| Formula | Symmetry | Method | Result |
|---|---|---|---|
| PbMo6O12 | R-3 | HSE06 | calculated minimum direct band gap 1.81 eV |
| InSb$_2$O$_4$Br | P4/mmm, no. 123 | HSE06 | enthalpy of formation -1.28 eV/atom |